| Formula | Symmetry | System | Theory | Remark | Result |
|---|---|---|---|---|---|
| NpI3 | Cmcm | 237Np Mössbauer spectrum | r2SCAN+rVV10 | - | chemical isomer shift of neptunium with respect to NpAl₂ 31 mm/s |
| BaLa₂In₃ | P4/mmm | - | r²SCAN | - | absorptive part of the interband relative permittivity at 3 eV 7.3; absorptive part of the interband relative permittivity at 5 eV 5.6 |
| LaPa₃O₄ | Pm3̄m | - | r²SCAN | - | heat of formation -2.68 eV per atom |
| FeRh₆Al | C2/m | - | r²SCAN | - | ωp 2.46 eV; rms Fermi velocity ⟨v_F²⟩^(1/2) 2.02 ×10⁵ m/s; interconnect figure of merit ρλ 18.6 ×10⁻¹⁶ Ω m²; min. plasma freq. 2.24 eV; maximum plasma frequency 2.61 eV; ρλ product along the best axis 16.5 ×10⁻¹⁶ Ω m² |
| Bi₃TaO₇ | P1̄ | Sn_Bi, 2i site at (0.27, 0.54, 0.87), under the growth conditions most favorable for the defect | r2SCAN with HSE06 band edges | - | E_form (EF at midgap) 1.43 eV |
| Hf₃Ni₄Bi₄ | I4̄2m | - | r2SCAN with HSE06 band edges | - | p-type pinning energy E_pin(p) − E_VBM 0.24 eV; n-type pinning energy below the conduction band minimum -0.50 eV |
| Cs6Au2O | P21/c | - | r²SCAN | - | heat of formation -0.54 eV per atom |
| BaSrZn4 | Imm2 | - | r²SCAN | - | Zn–Zn nearest-neighbor distance 2.72 Å; shortest Sr–Zn bond length 3.23 Å; shortest Ba–Zn bond length 3.29 Å |
| TiCoCu₄ | F4̄3m | - | GGA-PBEsol | - | volume 12.0 A^3/atom |
| SrGa2O4 | P21/c | at 600 K | r²SCAN | - | ω at 50% κph accumulation 39 cm^-1; ω at 90% κph accumulation 220 cm^-1 |
| AgTe₂Se₄ | P1̄ | - | r2SCAN+rVV10 | - | shear modulus of elasticity 14.3 GPa; Young modulus 38.3 GPa; Poisson ratio 0.34; D_calc 6.01 g/cc; K 36.6 GPa; universal anisotropy index (5G_V/GR + KV/KR − 6) 1.2 |
| TbNi₂B₂ | C2/c | - | r²SCAN | - | ωp 3.46 eV; rms Fermi velocity ⟨v_F²⟩^(1/2) 3.53 ×10⁵ m/s; interconnect figure of merit ρλ 15.7 ×10⁻¹⁶ Ω m²; min. plasma freq. 2.68 eV; maximum plasma frequency 3.96 eV; ρλ product along the best axis 12.5 ×10⁻¹⁶ Ω m² |
| Mn5Ge3C | P63/mcm | (10-10) surface | r²SCAN | - | surface energy σ 1.21 J m-2 |
| amorphous Ta69Zr31 oxide | - | - | r2SCAN+rVV10 | a learned potential made the glass | ⟨Z*⟩ of O -2.51 e; ⟨Z*⟩ of Ta 6.08 e; ⟨Z*⟩ of Zr 5.39 e |
| Hf₄Co₂NiPt | Pmm2 | - | GAM | doubtful: it includes the strain energy of another functional's geometry | heat of formation -0.30 eV per atom |
| NiCN₂ (nickel cyanamide) | P6₃/mmc | - | HSE | - | ε_inf 5.47; refractive index 2.34; optical birefringence 1.068; below-bandgap Fresnel reflectance 0.161; electronic polarizability αe 5.60 Å³ per formula unit |
| MgSn₂O₃ | Pnma | - | HSE | - | volume 15.8 A^3/atom |
| KDySiS4 | P21 | - | r²SCAN | - | E(VB) − E(VB−1) 0.02 eV |
| LaFe2Ge | P63/mmc | - | GGA-PBEsol | - | B0 104 GPa |
| Te₂SO₇ | Pmn2₁ | Sb_Te, in the growth limit that most favours this defect | r2SCAN+rVV10 with HSE06 band edges | further charges may be stable; The perfect crystal gains by a distortion that a defect or a carrier set off in another calculation, so it is probably unstable at 0 K, and these numbers are for the undistorted form | E_form (EF at midgap) 0.05 eV |
| Cr(110)/rutile-type ZnF₂(110) interface | - | - | r2SCAN+rVV10 with HSE06 band edges | - | n-type SBH 1.41 eV |
| SrCu₃Sn₂ | C2/m | - | r²SCAN | - | calculated Eg 0.00 eV |
| Pd7Tl | I4/mmm | - | MS-B86bl | - | density of electronic states g(E) within roughly 0.2 eV on either side of the Fermi level 1.334 states/eV per atom |
| CdWF₆ | C2/m | - | r2SCAN+U+rVV10 | - | m(W) 0.91 μB |